DFT results

1. monoclinic V2Mo2O11 [C2]: derived from perturbation theory for the dielectric response (r2SCAN) greatest of the three principal refractive indices 2.60, maximum principal value of the molybdenum Born effective charge tensor 10.58 e
2. orthorhombic Rb2PdAs2 [Cmcm]: derived from perturbation theory for the dielectric response (r2SCAN) greatest of the three principal refractive indices 3.02, average Born effective charge of Pd -0.20 e